formula; symmetry; functional; result
MgTiCu4; F-43m; PBEsol; "mean density of states in a window of roughly ±0.2 eV centred on E_F 0.569 states/eV per atom; arithmetic mean of the Voigt and Reuss shear moduli 63.54 GPa; E_Hill 164.3 GPa; second-order elastic constant C11 198.0 GPa; second-order elastic constant C12 99.09 GPa; second-order elastic constant C44 75.15 GPa"
CsLuSe2; P-3m1; HSE06; calculated lowest direct bandgap 2.858 eV